Computed values

| compound | symmetry | method | remark | result |
|---|---|---|---|---|
| InGeAsS | P6₃mc, hexagonal | r2SCAN+rVV10 | - | net magnetic moment 0.00 μB per formula unit |
| Ru₄SiGe | P6̄m2, hexagonal | PW91 | another spin order may be lower | net magnetic moment 1.04 μB per formula unit |
| PbIO₃F | Pm, monoclinic | DFT (r2SCAN) | - | net magnetic moment 0.00 μB/formula unit |
| Cs3K4AsTe2 | P63/mmc | DFT (PBE) | - | magnetic moment 0.00 μB/formula unit |
| CoRhF6 | R-3 | hybrid DFT (HSE06) | - | net moment per formula unit 4.0 μB |
| Pt₂NbTi | P4/mmm, tetragonal | DFT (r2SCAN) | - | magnetic moment 0.00 μB/formula unit |
| NiMn₃Y₂Si₄ | P4̄m2, tetragonal | MGGAC | another spin order may be lower | magnetic moment 7.85 μB per formula unit |
| Hf₄CaSr₃O₁₂ | Pm, monoclinic | DFT (r2SCAN) | - | net magnetic moment 0.00 μB per formula unit |
| MoNF | Pmma, orthorhombic | DFT (r2SCAN) | - | total magnetic moment 0.00 μB/formula unit |
| C8H12CuN18O6 | P-1 | r2SCAN+rVV10 | - | net moment 1.00 μB/formula unit |
| corundum-type vanadium(III) oxide | R3̄c, rhombohedral | DFT (r2SCAN) | the magnetic order is undecided | net magnetic moment 0.00 μB per formula unit |
| CoCuSr₂Si₂ | P4̄m2, tetragonal | hybrid DFT (HSE06) | another spin order may be lower | magnetic moment per formula unit 1.53 μB |
| Co₂MgP₂ | I4/mmm, tetragonal | DFT (r2SCAN) | - | total spin moment 1.05 μB per formula unit |
| MoMnSr₂O₆ | C2/c, monoclinic | r2SCAN+U | - | net magnetic moment 0.00 μB per formula unit |
| Cu₂Ni₃Ru₂ | R3m, rhombohedral | DFT (r2SCAN) | doubtful; another spin order may be lower | total spin moment 2.20 μB per formula unit |
| Rh₃Co | P6₃/mmc, hexagonal | DFT (r2SCAN) | - | magnetic moment 3.85 μB/formula unit |
| Ti₂ThN₄ | Pbcm, orthorhombic | DFT (r2SCAN) | - | net magnetic moment 0.00 μB per formula unit |
| WTiNiO₆ | P4₂nm, tetragonal | r2SCAN+U | - | magnetic moment 0.00 μB/formula unit |
| SnVS₄ | Pmn2₁, orthorhombic | r2SCAN+D3(BJ) | another spin order may be lower | net moment per formula unit 1.00 μB |
| PuGaNa₂Br₆ | R3, rhombohedral | r2SCAN+rVV10 | - | net magnetic moment 5.0 μB per formula unit |
| CuHg2GaS4 | I-4 | hybrid DFT (HSE06) | - | total magnetic moment per formula unit 0.00 μB |
| Na2CaSb2 | P42/mnm | DFT (PBE) | - | total magnetic moment 0.00 μB/formula unit |
| FeMn | Imma, orthorhombic | DFT (r2SCAN) | - | net moment 0.00 μB/formula unit |
| Co2Ni | Pnma | DFT (r2SCAN) | - | magnetic moment 4.37 μB/formula unit |
| L12 Ni₃Mn | - | DFT (PBEsol) | - | magnetic moment 4.54 μB/formula unit |
| Al₂Pt₂Co₃Ti₃ | C2/m, monoclinic | DFT (PBEsol) | another spin order may be lower | net magnetic moment 2.18 μB/formula unit |
| FeMg₇Ge₄O₁₆ | P1̄, triclinic | DFT (r2SCAN) | another spin order may be lower | magnetic moment 4.00 μB per formula unit |
| CsLuOF2 | P4/mmm | r2SCAN+rVV10 | - | magnetic moment 0.00 μB per formula unit |
| SrSc2O4 | P21/m | DFT (r2SCAN) | - | magnetic moment 0.00 μB per formula unit |
| YScO3 | Ibca | DFT (r2SCAN) | - | total spin moment per formula unit 0.00 μB |
| NiCo₂Mn₃ | Cmmm, orthorhombic | DFT (PBE) | another spin order may be lower | magnetic moment 12.77 μB per formula unit |
| NbO₂I | Pnma, orthorhombic | r2SCAN+rVV10 | - | net magnetic moment 0.00 μB per formula unit |